Calculated properties

compound & symmetry & method & wavelength (dip in reflectance) [nm] & reflectance (dip in reflectance) [%] \\
\hline
ScCaSe$_{2}$ & R$\bar{3}$m & DFT (r2SCAN) & 520 & 10 \\
CaSrAs$_{2}$ & P$\bar{6}$2m & r2SCAN+rVV10 & 460 & 33 \\
ZnEuSi & P6$_{3}$/mmc & DFT (r2SCAN) & 420 & 33 \\
PtRhLaP & P4/nmm & DFT (r2SCAN) & 570 & 37 \\
Pd$_{2}$CaP$_{2}$ & P4/nmm & DFT (r2SCAN) & 400 & 26 \\
Ag$_{6}$LaCa$_{5}$ & Cmmm & DFT (r2SCAN) & 670 & 42 \\
Sc$_{4}$SbTeSe$_{2}$ & P2/m & DFT (r2SCAN) & 520 & 28 \\
AcHI & R$\bar{3}$m & r2SCAN+rVV10 & 410 & 8 \\
Ga$_{6}$ZnLa & P4/mmm & DFT (r2SCAN) & 520 & 59 \\
LaAgInGa2 & I-4m2 & DFT (r2SCAN) & 690 & 52 \\
Lu2Nb2O7 & Fd-3m & DFT (r2SCAN) & 510 & 12 \\
GaZr$_{6}$P$_{2}$ & P$\bar{6}$2m & DFT (r2SCAN) & 430 & 40 \\